DFT results

Ga2Al2Te5Se [#8]
functional: PET-OMat-S+D3(BJ) (machine-learned potential)
lowest optical phonon at the zone centre (negative if imaginary): 36.23 cm⁻¹

LaCuS2 [#156], at 1 GPa
functional: r2SCAN+D3(BJ)
lowest optical phonon at the zone centre (negative if imaginary): 67.70 cm⁻¹
mean electronic relative permittivity: 7.755
long-wavelength refractive index (mean over directions): 2.785
birefringence (extraordinary less ordinary index): -0.001

YScCu2 [#225]
functional: HSE06
lowest optical phonon at the zone centre (negative if imaginary): 69.28 cm⁻¹

SrCa2PbTeSe3 [#6]
functional: PBEsol
lowest optical phonon at the zone centre (negative if imaginary): 40.09 cm⁻¹